Calculated properties

compound; space group; case; method; remark; result
trigonal Cu2BaGeS4(10-10); P3121; S-terminated, with Ge beneath, from the bulk band edges; r2SCAN; -; conduction band minimum below the vacuum level 3.31 eV
monoclinic Ba2YbB2O6Cl; P21/m; -; r2SCAN; -; magnetic moment 0.08 Bohr magnetons per atom
orthorhombic In2RhSc3; Cmmm; -; r2SCAN; -; "spectral reflectance R(λ) at 450 nm 47 %; spectral reflectance R(λ) at 550 nm 46 %; spectral reflectance R(λ) at 633 nm 48 %; spectral reflectance R(λ) at 650 nm 49 %"
monoclinic USc2Rb3Te6; C2/m; -; r²SCAN+rVV10; -; "abs(m_spin) on U (SOC) 2.62 μ_B; total ms (with SOC) 2.88 μB per formula unit"
tetragonal Ga2MgSiAs4; I-42m; p-type transport; r²SCAN + spin-orbit coupling; -; "(PF/τ)_max (300 K) 9.7 ×10¹⁰ W/(m K² s); (PF/τ)_max (600 K) 35 ×10¹⁰ W/(m K² s); (PF/τ)_max (900 K) 64 ×10¹⁰ W/(m K² s)"
tetragonal Ir4MgB4; P42/n; -; r2SCAN; -; "Vzz(Mg) 4.10 ×10²¹ V/m²; electric field gradient asymmetry η at the magnesium nucleus 0.00; Mg quadrupolar coupling constant CQ (absolute value) 19.7 MHz; highest NQR transition frequency for Mg 5.92 MHz; Vzz(B) 1.62 ×10²¹ V/m²; electric field gradient asymmetry η at the boron nucleus 0.52"
Ga2AsP(110)/PtSi interface; -; -; r²SCAN with HSE06 band edges; "this method failed a lab check: a barrier's change between two contacts on one III–V crystal; this method failed a lab check: a barrier's change between two nitrides or other such compounds on Si or Ge"; "φBn 1.17 eV; φBp 0.642 eV"
Sn2(SO4)3; P-1; self-trapped electron; r²SCAN+rVV10; -; "trapping energy 1.64 eV; energy level below the conduction band minimum 3.39 eV; distortion energy E_dist 1.75 eV; migration barrier 0.68 eV"